Formula & Space group & System & Theory & Remark & Result & experiment \\
\hline
Fe₄TaTi & P3̄m1 & - & r2SCAN meta-GGA & - & energy above hull 11 meV/atom; cohesive energy 5.36 eV/atom; states at Fermi level 0.79 per eV per atom; unenhanced Sommerfeld coefficient 11.22 mJ/(mol K²); density 9.34 g/cm³; formation energy with spin-orbit coupling -0.142 eV/atom & - \\
Co & P4132 & -2.4% biaxial strain in the (001) plane & PBEsol+DMFT & - & electronic heat capacity coefficient γ 15.36 mJ/(mol K²) & unstrained Co (P63/mmc): Sommerfeld coefficient 4.73 mJ/(mol K²) (low-temperature specific heat) \\
La4GeSi3 & Pmm2 & - & r2SCAN meta-GGA & - & energy above hull 15 meV/atom; cohesive energy 5.04 eV/atom; states at Fermi level 0.48 per eV per atom; unenhanced Sommerfeld coefficient 9.04 mJ/(mol K²); density 5.65 g/cm³ & - \\
Al₃Zn₃Ti₂ & Pmmm & - & r²SCAN, quasi-harmonic to first order, at constant pressure, with the electrons' part, if any & - & heat capacity at constant pressure at 300 K by r2SCAN 185.6 J/(mol K) & - \\
Ni₂Co₅Fe₃ & Cm & - & PBEsol+DMFT & - & electronic heat capacity coefficient γ 137.3 mJ/(mol K²) & - \\
Pd₂Ge & P4/nmm & - & r2SCAN meta-GGA & - & energy above hull 47 meV/atom; cohesive energy 4.50 eV/atom; states at Fermi level 0.18 per eV per atom; unenhanced Sommerfeld coefficient 1.26 mJ/(mol K²); density 10.21 g/cm³ & Pd2Ge (Fe2P type, P-62m): density 10.69 g/cm³ (X-ray density) \\
AuSrBaSi₃ & Fmmm & - & r2SCAN meta-GGA & - & energy above hull 18 meV/atom; cohesive energy 4.20 eV/atom; states at Fermi level 0.16 per eV per atom; unenhanced Sommerfeld coefficient 2.34 mJ/(mol K²); density 5.61 g/cm³; formation energy with spin-orbit coupling -0.669 eV/atom & - \\
IrGe₂ & C2/m & - & r2SCAN meta-GGA & - & energy above hull 39 meV/atom; cohesive energy 5.19 eV/atom; states at Fermi level 0.32 per eV per atom; unenhanced Sommerfeld coefficient 2.25 mJ/(mol K²); density 11.38 g/cm³; formation energy with spin-orbit coupling -0.213 eV/atom & - \\
RhMnZrHf & P4mm & - & r2SCAN meta-GGA & - & energy above hull 50 meV/atom; cohesive energy 5.67 eV/atom; states at Fermi level 0.21 per eV per atom; unenhanced Sommerfeld coefficient 2.00 mJ/(mol K²); density 10.75 g/cm³; formation energy with spin-orbit coupling -0.492 eV/atom & - \\
alpha-WB & I41/amd & - & Eliashberg theory (on r²SCAN's linear response, with PBEsol's spin-orbit correction) & - & Sommerfeld coefficient γ in r2SCAN, with any correction for spin-orbit coupling 1.96 mJ/(mol K²); superconducting temperature by anisotropic Eliashberg theory in r2SCAN, with any correction for spin-orbit coupling 1.4 K; electron-phonon coupling λ in r2SCAN, with any correction for spin-orbit coupling 0.47; superconducting temperature by isotropic Eliashberg theory in r2SCAN, with any correction for spin-orbit coupling 1.3 K; spread of the superconducting gap over the Fermi surface in r2SCAN, with any correction for spin-orbit coupling 50 %; London penetration depth without defects in r2SCAN, with any correction for spin-orbit coupling 42 nm & Sommerfeld coefficient 2.12 mJ/(mol K²) \\
La2MgSn & P4/mmm & - & r2SCAN meta-GGA & - & energy above hull 71 meV/atom; cohesive energy 3.74 eV/atom; states at Fermi level 0.64 per eV per atom; unenhanced Sommerfeld coefficient 6.00 mJ/(mol K²); density 5.73 g/cm³; formation energy with spin-orbit coupling -0.536 eV/atom & - \\
Ca₂PI & R3̄m & - & DFT-LDA & - & lowest optical phonon at the zone centre (negative if imaginary) 78.46 cm⁻¹; mean linear thermal expansion coefficient at 300 K 16.89 10⁻⁶/K; thermal expansion coefficient across the c axis at 300 K 14.60 10⁻⁶/K; thermal expansion coefficient along the c axis at 300 K 21.45 10⁻⁶/K; mean Grüneisen parameter at 300 K 1.451; heat capacity at constant pressure at 300 K 95.88 J/(mol K) & - \\
(110) WNbTa₄ surface & P4/mmm & 4.6 Å film & PBEsol+DMFT & - & electronic heat capacity coefficient γ 21.978 mJ/(mol K²) & - \\
Al₆YGd & P6̄m2 & - & r2SCAN meta-GGA & - & energy above hull 0.0 meV/atom; cohesive energy 4.17 eV/atom; states at Fermi level 0.31 per eV per atom; unenhanced Sommerfeld coefficient 5.76 mJ/(mol K²); density 4.28 g/cm³ & - \\
PtK₄As₂ & R3̄m & - & r²SCAN+rVV10 & - & vibrational entropy (50 K) 63.0 J/(mol K); vibrational entropy (100 K) 146.3 J/(mol K); vibrational entropy (200 K) 253.4 J/(mol K); vibrational entropy (298 K) 320.6 J/(mol K); vibrational entropy (600 K) 441.0 J/(mol K); vibrational entropy (1000 K) 529.2 J/(mol K) & - \\
TlLiHPO₃ & C2 & - & r²SCAN+rVV10 & - & isochoric heat capacity (50 K) 36.4 J/(mol K); isochoric heat capacity (100 K) 60.2 J/(mol K); isochoric heat capacity (200 K) 91.0 J/(mol K); isochoric heat capacity (298 K) 111.3 J/(mol K); isochoric heat capacity (600 K) 144.9 J/(mol K); isochoric heat capacity (1000 K) 160.3 J/(mol K) & - \\
ordered SnSe₀.₅S₀.₅ & P2₁/m & - & r²SCAN+rVV10 & - & vibrational entropy (50 K) 14.8 J/(mol K); vibrational entropy (100 K) 35.6 J/(mol K); vibrational entropy (200 K) 64.6 J/(mol K); vibrational entropy (298 K) 83.4 J/(mol K); vibrational entropy (600 K) 117.6 J/(mol K); vibrational entropy (1000 K) 143.0 J/(mol K) & - \\
YSi₃ & Cmcm & - & r2SCAN meta-GGA & - & energy above hull 142 meV/atom; cohesive energy 4.87 eV/atom; states at Fermi level 0.30 per eV per atom; unenhanced Sommerfeld coefficient 2.88 mJ/(mol K²); density 3.78 g/cm³ & - \\
GaAu₂Ca₃ & P4/mmm & - & r2SCAN meta-GGA & - & energy above hull 51 meV/atom; cohesive energy 3.35 eV/atom; states at Fermi level 0.59 per eV per atom; unenhanced Sommerfeld coefficient 8.34 mJ/(mol K²); density 6.79 g/cm³; formation energy with spin-orbit coupling -0.698 eV/atom & - \\
GaZnV & P6₃/mmc & at 6 GPa & PBEsol+DMFT & - & electronic heat capacity coefficient γ 24.636 mJ/(mol K²) & - \\
Ho₉CSb₅O₄ & P4/n & - & r2SCAN meta-GGA & 4f levels left out & energy above hull 0.0 meV/atom; states at Fermi level 0.08 per eV per atom; unenhanced Sommerfeld coefficient 3.4 mJ/(mol K²); density 8.36 g/cm³; formation energy with spin-orbit coupling -2.183 eV/atom & - \\
U₂PaRb₃S₆ & C2/m & - & r²SCAN+rVV10 & - & energy above hull 11 meV/atom; cohesive energy 5.07 eV/atom; states at Fermi level 0.43 per eV per atom; unenhanced Sommerfeld coefficient 12.1 mJ/(mol K²); density 5.79 g/cm³; formation energy with spin-orbit coupling -1.737 eV/atom & - \\
Be2(BO3)(OH) & Pbca & - & r2SCAN meta-GGA & - & isochoric heat capacity (50 K) 5.6 J/(mol K); isochoric heat capacity (100 K) 22.4 J/(mol K); isochoric heat capacity (200 K) 61.6 J/(mol K); isochoric heat capacity (298 K) 96.0 J/(mol K); isochoric heat capacity (600 K) 152.0 J/(mol K); isochoric heat capacity (1000 K) 176.0 J/(mol K) & - \\
PtIr₃Ti₄Ge₄ & P4̄3m & - & PET-OMAD-S (machine-learned potential) & - & mean linear thermal expansion coefficient at 300 K 8.357 10⁻⁶/K; mean Grüneisen parameter at 300 K 1.729; heat capacity at constant pressure at 300 K 285.2 J/(mol K); entropy at 298.15 K 401.6 J/(mol K) & - \\
IrCoTa & Pmm2 & - & PBEsol+DMFT & - & electronic heat capacity coefficient γ 4.680 mJ/(mol K²) & - \\
(001) Cu₂Co surface & P2/m & 6.2 Å film & PBEsol+DMFT & - & electronic heat capacity coefficient γ 60.78 mJ/(mol K²) & - \\
SnLa₄ & Imma & - & r2SCAN meta-GGA & - & energy above hull 69 meV/atom; cohesive energy 4.17 eV/atom; states at Fermi level 1.17 per eV per atom; unenhanced Sommerfeld coefficient 13.80 mJ/(mol K²); density 6.92 g/cm³; formation energy with spin-orbit coupling -0.374 eV/atom & - \\
TiV3C2As2 & P3m1 & - & r2SCAN meta-GGA & - & energy above hull 0.0 meV/atom; cohesive energy 5.69 eV/atom; states at Fermi level 0.32 per eV per atom; unenhanced Sommerfeld coefficient 6.00 mJ/(mol K²); density 6.42 g/cm³ & - \\
Nb₂Ta₄C₃P₃ & C2/c & - & r2SCAN meta-GGA & - & energy above hull 26 meV/atom; cohesive energy 7.33 eV/atom; states at Fermi level 0.30 per eV per atom; unenhanced Sommerfeld coefficient 8.6 mJ/(mol K²); density 10.62 g/cm³; formation energy with spin-orbit coupling -0.853 eV/atom & - \\
SnTiHfC & P6̄m2 & - & r2SCAN meta-GGA & - & energy above hull 21 meV/atom; cohesive energy 6.28 eV/atom; states at Fermi level 0.41 per eV per atom; unenhanced Sommerfeld coefficient 3.88 mJ/(mol K²); density 9.19 g/cm³; formation energy with spin-orbit coupling -0.796 eV/atom & - \\
Y5RuIr2 & Pbam & - & r2SCAN meta-GGA & - & energy above hull 71 meV/atom; cohesive energy 5.74 eV/atom; states at Fermi level 0.59 per eV per atom; unenhanced Sommerfeld coefficient 11.20 mJ/(mol K²); density 8.13 g/cm³; formation energy with spin-orbit coupling -0.574 eV/atom & - \\
Fe₃SrNa₄P₄O₁₆ & P2₁/c & - & a learned potential, harmonic, on a structure that the potential relaxed and DFT didn't & - & ratio of the lowest phonon gap's upper edge to its lower (1 if there is no gap) by a learned potential 1.2; zero-point energy by a learned potential 79.9 meV per atom; vibrational entropy at 298 K by a learned potential 560 J/(mol K) & - \\